DFT results

Crystal  Space group  experiment  Method  Formation energy per atom [eV atom⁻¹]
1T-MoS2  P-3m1  MoS2 (molybdenite, C7, P63/mmc): formation enthalpy -0.9539 eV/atom (298.15 K)  r²SCAN+rVV10  -0.7
SrPdPtSn  R3m  -  r²SCAN  -0.8